| formula | symmetry | theory | ratio of the lowest phonon gap's upper edge to its lower (1 if there is no gap) by r2SCAN | zero-point energy by r2SCAN [meV per atom] | vibrational entropy at 298 K by r2SCAN [J/(mol K)] |
|---|---|---|---|---|---|
| MgB2O4 | Pbcn | r²SCAN, harmonic | 1.06 | 114.4 | 91.0 |